With r2SCAN, we obtain for Cu₂CoO₄ (#12) a unit-cell volume (Z = 2) of 134.0 Å³.

With LDA, we obtain for Ge₃SSe₂ (#164) a volume of the conventional unit cell (Z = 1) of 121.0 Å³ and a volume per atom of 20.17 Å³.

With r2SCAN, we obtain for Sr₂Mn₃O₈ (#12) a conventional cell volume of 323.2 Å³ and a number of formula units Z of 2.

Calculations on Mg₁₅OsBr₆Cl₂₆ (#12) with r2SCAN+rVV10 yield a unit cell volume (Z = 2) of 2174 Å³ and a volume per atom of 22.65 Å³.

With BEEF-vdW, we obtain for YScS₂ (#8) a volume of the unit cell of 158.5 Å³, a number of atoms in the cell of 8 and a volume per atom of 19.81 Å³.

Calculations on MnAg₂Au₆Cu₂ (#12) with PBEsol yield a unit cell volume (Z = 2) of 345.8 Å³ and a volume per atom of 15.72 Å³.

With r2SCAN, we obtain for NaMgPtH₆ (#216) a unit cell volume of 318.2 Å³ and a number of atoms in the cell of 36.

With r2SCAN+D3(BJ), we obtain for Sc₂Zr₂O₇ (#227) a conventional cell volume (88 atoms) of 1052 Å³.

Calculations on FePdSb₄ (#14) with PBEsol yield a unit cell volume (Z = 2) of 254.2 Å³.

With HSE06, we obtain for Sc₃MoN₄ (#221) a unit cell volume (8 atoms) of 87.28 Å³.

Calculations on Nd2O2Se (I4/mmm) with r2SCAN yield a volume of the unit cell (Z = 2) of 196.9 Å³ and a volume per atom of 19.69 Å³.

With PET-OMat-S (machine-learned potential), we obtain for IrPtAg₂ (#25) a unit cell volume of 64.62 Å³ and a number of atoms in the cell of 4.

Calculations on Cs₃KRb₂Au₃I₃ (#8) with r2SCAN yield a unit cell volume (Z = 2) of 1173 Å³ and a volume per atom of 48.86 Å³.

Calculations on TiVO₄ (#109) with PBE yield a cell volume of 249.1 Å³ and a number of atoms in the cell of 24.

With HSE06, we obtain for TlAgW₂O₈ (#13) a cell volume V of 315.8 Å³ and a number of atoms in the cell of 24.

Calculations on TaW5Nb2 (I4/mmm) with SCAN+rVV10 yield a conventional cell volume (16 atoms) of 259.8 Å³.

With LDA, we obtain for FeCoSn₄ (#97) a unit-cell volume (12 atoms) of 211.1 Å³ and a volume per atom of 17.59 Å³.

Calculations on RbNaAg2Te2 (P-3m1) with PET-MAD-S 1.6 (machine-learned potential) yield a unit cell volume (6 atoms) of 179.7 Å³.

Calculations on VW₂ (#11) with PET-OMat-S (machine-learned potential) yield a conventional cell volume of 91.76 Å³ and a number of formula units Z of 2.

With HSE06, we obtain for Cu3Au-type PdCu₃ a unit cell volume of 51.16 Å³ and a number of formula units Z of 1.

Calculations on ordered MgS₀.₂₅Te₀.₇₅ (#31) with HSE06 yield a volume of the unit cell (16 atoms) of 489.4 Å³ and a volume per atom of 30.59 Å³.

With PBEsol, we obtain for WRuIr₂ (#25) a unit cell volume (Z = 1) of 56.67 Å³.

With r2SCAN, we obtain for TiPt3Si6 (P3m1) a unit cell volume of 161.1 Å³, a number of formula units Z of 1 and a volume per atom of 16.11 Å³.

With r2SCAN+D4, we obtain for Bi₂S₃ (#167) a volume of the unit cell (hexagonal axes) of 823.5 Å³, a number of atoms in the cell of 30 and a volume per atom of 27.45 Å³.

With r2SCAN, we obtain for Cr₃Si₄ (#139) a unit cell volume of 162.3 Å³ and a number of formula units Z of 2.

Calculations on HfSnWSe6 (P2) with r2SCAN+rVV10 yield a unit-cell volume (72 atoms) of 1918 Å³.

With r2SCAN, we obtain for Al(H₂PO₂)₃ (#148) a unit cell volume (hexagonal axes, Z = 6) of 1032 Å³.

Calculations on GaAl₅N₅As (#8) with PET-OMat-S (machine-learned potential) yield a unit-cell volume (24 atoms) of 299.2 Å³ and a volume per atom of 12.47 Å³.

Calculations on cubic pyrochlore Tb₂Ge₂O₇ with r2SCAN+rVV10 yield a unit-cell volume (Z = 8) of 975.9 Å³.

With MACE-MPA-0+D3(BJ) (machine-learned potential), we obtain for Zr₃HfO₈ (#38) a unit cell volume of 274.2 Å³ and a number of formula units Z of 2.

Calculations on CuHf₂Sb₃ (#115) with SOGGA yield a unit-cell volume (Z = 1) of 124.8 Å³.

Calculations on AuCu3-type PuPd₃ with r2SCAN yield a unit cell volume of 70.80 Å³ and a number of formula units Z of 1.